* Zr₂SiAsSe₂ in P-4m2: DFT-r2SCAN volume of the conventional unit cell 115.0 Å³, number of atoms in the cell 6, volume per atom 19.16 Å³
* Mn₂₄ClF₄₇ in P1: r²SCAN+U volume of the conventional unit cell (72 atoms) 941.8 Å³
* SrCo₂As₂ in I4/mmm: r²SCAN+rVV10 volume of the conventional unit cell 177.9 Å³, number of atoms in the cell 10
* CuIn₂ in P-3m1: PET-MAD-S 1.6 (machine-learned potential) volume of the conventional unit cell 60.86 Å³, number of formula units Z 1
* LiCu₂AgCl₄ in I-4: DFT-r2SCAN volume of the conventional unit cell 338.3 Å³, number of formula units Z 2
* MoVS₃Te in P3m1: optB88-vdW volume of the conventional unit cell (6 atoms) 119.2 Å³, volume per atom 19.87 Å³
* Co3Ge in P4/mmm: DFT-r2SCAN volume of the conventional unit cell 46.16 Å³, number of formula units Z 1
* ThZr2O6 in C2/m: DFT-r2SCAN volume of the conventional unit cell (Z = 2) 264.8 Å³, volume per atom 14.71 Å³
* ZrTiO₃ in Pbca: r²SCAN+U volume of the conventional unit cell 960.0 Å³, number of atoms in the cell 80
* zinc-blende GaBi in F-43m: PET-MAD-S 1.6 (machine-learned potential) volume of the conventional unit cell (8 atoms) 256.9 Å³
* PaSb2 in P4/nmm: rev-vdW-DF2 volume of the conventional unit cell (Z = 2) 162.7 Å³
* wurtzite ZnSe: DFT-PBE volume of the conventional unit cell (Z = 2) 94.64 Å³